Computed values

With HSE, we obtain for SnPb3Se2S2 (C2/m, monoclinic) (remark: doubtful: it includes the strain energy of another functional's geometry) an energy of mixing ΔE_mix (reference states: Pb3SnS4 and Pb3SnSe4, both in space group C2/m) of 8.165 meV atom⁻¹.